Calculated properties

r2SCAN meta-GGA predicts that HfZrIn (space group I4mm) has a cell volume of 133.7 Å³ and a number of atoms in the cell of 6.